First-principles data

KIn4 in I4/mmm was studied in r2SCAN, where its unscreened free-carrier plasma energy ħω_p equals 4.67 eV, its smallest principal value of unscreened ħω_p equals 2.70 eV, its ħω of the lowest plasmon equals 10.50 eV, its LSPR quality factor −ε′/ε″ (λ = 633 nm) equals 0.01, its solar absorptance αs (opaque) equals 38 % and its daylight transmittance of a 10 nm film equals 20 %.

Within r2SCAN, the (101) face of Li5VP3 in Imm2 (remark: may be polar) is found to have a surface formation energy of 0.54 J/m2.

Within r2SCAN, GaAlAsP in R3m is found to have an E_form of -0.57 eV per atom.

Within r2SCAN, Gd3CoAl3Ge2 in P-62m is found to have a 11 component of the elastic stiffness tensor in Voigt notation of 158 GPa, a 12 component of the elastic stiffness tensor in Voigt notation of 45.1 GPa, a 13 component of the elastic stiffness tensor in Voigt notation of 58.4 GPa, a 33 component of the elastic stiffness tensor in Voigt notation of 180 GPa and a 44 component of the elastic stiffness tensor in Voigt notation of 96.8 GPa.

Within r2SCAN+rVV10 with HSE06 band edges, a bilayer with SnS on top of PbFI (remark: this method failed a lab check: barrier for holes) is found to have a barrier height for holes going from PbFI to SnS of -1.910 eV.

Within r2SCAN, D019 WCo3 in P63/mmc is found to have a rate of change of the top mode's frequency with pressure of 2.1 cm-1/GPa, a mode Grüneisen parameter of the highest-frequency phonon of 1.80, a lowest mode Grüneisen constant from 50 cm-1 upwards of 1.1 and an incompressibility of 250 GPa.

Within r2SCAN, Ba3Mg4In2 in C2/m is found to have an In-site Vzz of 9.84 ×10²¹ V/m², a ηQ(In) of 0.44, an absolute value of eQV_zz/h at the indium nucleus of 184 MHz and an In NQR frequency ν_NQR (highest line) of 30.1 MHz.

Within revTPSS, CuNiSn4 in R-3m (remark: doubtful: it includes the strain energy of another functional's geometry) is found to have an E_form of -0.14 eV per atom.